First-principles data

1. PbUBa<sub>2</sub>O<sub>6</sub> (space group Fm-3m): PBEsol+U unit cell volume 708.1 Å³, number of formula units Z 4
2. MgZr<sub>2</sub>N (space group Cmcm): hybrid DFT (HSE06) unit cell volume (16 atoms) 277.7 Å³
3. spinel V<sub>2</sub>CuS<sub>4</sub>: hybrid DFT (HSE06) unit cell volume (56 atoms) 976.6 Å³
4. Ga<sub>2</sub>V<sub>2</sub>Y (space group I4/mmm): hybrid DFT (HSE06) unit cell volume (Z = 2) 173.8 Å³, volume per atom 17.38 Å³
5. ScGaO3 (space group Pm-3m): DFT (PBE) unit cell volume 67.59 Å³, number of formula units Z 1
6. SnMgPb<sub>2</sub>Ca<sub>2</sub>Te<sub>6</sub> (space group C2/m): r2SCAN+rVV10 unit cell volume 769.9 Å³, number of atoms in the cell 24, volume per atom 32.08 Å³
7. VSi3 (space group I4/mmm): DFT (LDA) unit cell volume 100.4 Å³, number of formula units Z 2
8. Pd<sub>5</sub>Co (space group C2/m): EAM (force field) unit cell volume 170.5 Å³, number of formula units Z 2
9. InP: DFT (r2SCAN) unit cell volume (Z = 4) 205.8 Å³
10. Li4OBr2 (space group I4/mmm): hybrid DFT (HSE06) unit cell volume 209.6 Å³, number of atoms in the cell 14, volume per atom 14.97 Å³
11. SnIn<sub>5</sub> (space group R32): vdW-DF-cx unit cell volume (hexagonal axes) 484.5 Å³, number of atoms in the cell 18, volume per atom 26.92 Å³
12. WMgO<sub>4</sub> (space group Cmcm): SCAN unit cell volume 311.3 Å³, number of atoms in the cell 24